crystal, space group, system, theory, result
Cs3Sn2Br9, P3m1, -, r²SCAN+rVV10, calculated Kane energy of the transition across the least direct gap 1.23 eV
SrYS2, #166, "wavelength: 633, thickness: 10", DFT-PBEsol, contrast of the reflectance between polarisations at 633 nm 10 points; mean absorption of a small sphere in water from 400 to 700 nm 11.5 μm² per μm³; mean absorption of a small sphere in water from 700 to 1350 nm 35.3 μm² per μm³; mean ε2 of the transitions between bands from 800 to 2500 nm 3.8